Simulation summary

formula	symmetry	functional	states at the Fermi level [per eV per atom]
YRh4CuGa2	P4/mmm	DFT-r2SCAN	0.40
Sr3Zn2Ga	P4/mmm	DFT-r2SCAN	0.59
RhCu2Al7	P4/mnc	DFT-r2SCAN	0.23
Sc2NiOs3	R-3m	DFT-r2SCAN	0.49
MgRuSi	Fmmm	DFT-r2SCAN	0.089
YRh3As2	C2/m	DFT-r2SCAN	0.28
Ba2Pt5Ga4	Fmmm	DFT-r2SCAN	0.32
Mg14CuSb	P-6m2	DFT-r2SCAN	0.39
Ca3Ir2B	C2/c	DFT-r2SCAN	0.41
Co3PtTe8	C2/m	r²SCAN+rVV10	0.40
CaPtAuAl2	P4/nmm	DFT-r2SCAN	0.51
LaRhIn	P21/m	DFT-r2SCAN	0.62
BaLaRh	R-3m	r²SCAN+rVV10	0.51
Sr3NiIr2O9	P-3m1	r²SCAN+U	0.19
SrYRh2In4	Amm2	DFT-r2SCAN	0.49
Sr2Mg4GaSn3	P-4m2	DFT-r2SCAN	0.32
La3GaP	C2/m	r²SCAN+rVV10	0.72
CuTi4S8	F-43m	DFT-r2SCAN	0.44
MnTi2Te4	C2/m	DFT-r2SCAN	0.24
V6PtAs	Pm-3	DFT-r2SCAN	1.10
NiGa2Te4	P1	r²SCAN+rVV10	0.099
Fr2NaCdF6	Fm-3m	DFT-r2SCAN	0.67
BaScAu2Sb2	P-3m1	r²SCAN+rVV10	0.55
Y2Pt4Ga3Sn	P-4m2	DFT-r2SCAN	0.34
ScPtAlSi	C2/m	DFT-r2SCAN	0.27
MoFe2Ni	I-4m2	DFT-r2SCAN	0.59
Sr3In4Bi4	Immm	r²SCAN+rVV10	0.26
SrMg3Ag9	C2/m	DFT-r2SCAN	0.32
BaAgIn3	I4mm	DFT-r2SCAN	0.40
hexagonal dinickel silicide	-	DFT-r2SCAN	0.56
YNiGaAl3	Cmcm	DFT-r2SCAN	0.33
LaNi6As4	P-6m2	DFT-r2SCAN	0.46